Simulation summary

1. hcp Sn, (10-11) surface plane, 10.2-Å-thick slab: MS-PBEl DOS within ~0.2 eV of EF 0.617 states/eV per atom
2. AgGaSi5 (#123): HSE06 DOS within ~0.2 eV of EF 0.325 states/eV per atom
3. U3Si2B2 (#139): PBEsol DOS within ~0.2 eV of EF 1.628 states/eV per atom, spin polarization near EF 8.73 %, maximum local spin moment 0.581 μB
4. GaGe (#216), lattice parameters set to SnGe values: r2SCAN DOS within ~0.2 eV of EF 0.711 states/eV per atom, average band velocity magnitude at EF 6.417 10⁵ m/s, VRH shear modulus G 7.75 GPa, Young's modulus (Voigt–Reuss–Hill average) 20.15 GPa, elastic stiffness coefficient c11 22.35 GPa, elastic stiffness coefficient c12 14.03 GPa